Sc$_2$Co$_3$Si$_5$ in C2/c, no. 15 by DFT (PBE) => net magnetic moment 0.26 μB/formula unit
KNaLa$_4$Ge$_2$Te$_3$ in P3m1, no. 156 by DFT (r2SCAN) => net magnetisation per formula unit 0.00 μ_B
hexagonal GaTe in P63/mmc by optB86b-vdW => magnetic moment 0.00 μB per formula unit
La$_2$AgIn in P4/mmm, no. 123 by DFT (r2SCAN) => net moment per formula unit 0.5 μB
Ga$_2$HfO$_5$ in P6$_3$/mmc, no. 194 by DFT (r2SCAN) => total spin moment per formula unit 0.00 μB
NaCl-type thulium nitride by DFT (PBE) (remark: other calculations of this phase find no net moment) => magnetic moment 1.90 μB per formula unit
HgMnTeO$_6$ in P321, no. 150 by r2SCAN+U => total magnetic moment per formula unit 3.00 μB
NaPuVCl6 in P-31c by r2SCAN+U => net moment 0.00 μB/formula unit
SnTe in I4/m by r2SCAN+rVV10 => magnetic moment per formula unit 0.00 μB
MgNbCo$_2$ in P4/mmm, no. 123 by DFT (PBEsol) (remark: other calculations of this phase find no net moment) => magnetic moment 0.59 μB per formula unit
IrCo in R-3m, no. 166 by revPBE => total magnetic moment 0.00 μB per formula unit
CsLiBe2I3BrCl2 in C2 by r2SCAN+rVV10 => total spin moment 0.00 μB/formula unit